Calculated properties

## BeTa<sub>2</sub>O<sub>6</sub> in R32, rhombohedral
r2SCAN results
volume of the unit cell (hexagonal axes): 296.5 Å³
number of atoms in the cell: 27